| Crystal | Space group | System | Functional | Remark | Result |
|---|---|---|---|---|---|
| Nb2CuAl3 | R-3m | - | r²SCAN | - | shortest Cu–Al distance 2.48 angstrom; first-neighbor distance r(Nb–Nb) 2.90 angstrom |
| AlN | - | complex of Sc replacing Al and B replacing Al | PBE0 | - | binding energy of the complex (energy cost of separating the pair) for (B_Al–Sc_Al)^{•} from B_Al^{•} + Sc_Al^{×} 0.42 eV; binding energy of the complex (energy cost of separating the pair) for (B_Al–Sc_Al)^{×} from B_Al^{×} + Sc_Al^{×} 0.13 eV |
| Rb2Ni3S4 | Fmmm | - | r²SCAN | - | average Bader volume of Rb 27.2 Å³; average Bader volume of Ni 13.7 Å³; average Bader volume of S 26.4 Å³ |
| AlB2N3 | Cmc21 | +1% (001) biaxial strain | r²SCAN | - | ΔE vs. the undeformed cell 3.066 meV per atom; average in-plane stress (σ_xx + σ_yy)/2 (tensile > 0) 7.193 GPa |
| NiSi2 | Fm-3m | +1.2% (111) biaxial strain | HSE06 | - | lowest Γ-point phonon frequency excluding acoustic modes (imaginary reported as negative) 295.8 cm^-1 |
| PbVO2H | P4/mmm | - | HSE06 | not the ground state | formation energy per atom -1.34 eV per atom |
| SrZrTeO6 | P-31c | - | GW (G₀W₀@r2SCAN) | - | calculated lowest direct bandgap 5.80 eV; quasiparticle renormalization factor Z at the VBM 0.77; quasiparticle renormalization factor Z at the CBM 0.83; calculated band gap in the presence of spin-orbit coupling 5.72 eV; calculated min. direct gap (incl. SOC) 5.79 eV |
| K4Cu3Cl10 | I4/mmm | - | r2SCAN+U | - | formation energy per atom -1.41 eV per atom |
| ordered Hf0.25Zr0.75 | Imm2 | - | r²SCAN | - | volume 23.2 Å3/atom |
| CuH10C10P2O2I | C2 | - | r2SCAN+rVV10 | - | I NQCC (absolute value) 245 MHz; highest-frequency I NQR line 69.9 MHz |
| LaNiF5 | C2/c | - | r2SCAN+U | - | Pugh's ratio B/G 3.17; longitudinal acoustic velocity 5.22 km s⁻¹; transverse elastic wave velocity v_t 2.46 km s⁻¹; mean sound speed 2.77 km s⁻¹; Debye temperature 327 K; minimum lattice thermal conductivity 0.89 W/m·K |
| PbInMoF6 | P-31c | - | r2SCAN+U | - | E_hull 103 meV per atom; density 5.32 g cm⁻³; ΔH_f (incl. SOC) -2.396 eV per atom |
| Ca2(O2)F5 | Cmmm | - | r²SCAN | - | total magnetic moment per atom 0.11 μB per atom |
| InBi | P63/mmc | - | MS2 | doubtful: it includes the strain energy of another functional's geometry | formation energy per atom 0.07 eV per atom |
| C8H8N2OS | P-1 | - | r2SCAN+rVV10 | - | O-site V_zz 17.4 ×10²¹ V/m²; EFG asymmetry parameter η at the O site 0.88; O NQCC (absolute value) 10.8 MHz; highest-frequency O NQR line 2.90 MHz; S-site V_zz 21.7 ×10²¹ V/m²; EFG asymmetry parameter η at the S site 0.38 |
| Ca4Sn2N | I41/amd | - | r²SCAN | - | interband part of Im ε(ω) at a photon energy of 3 eV 11; interband part of Im ε(ω) at a photon energy of 5 eV 6.1 |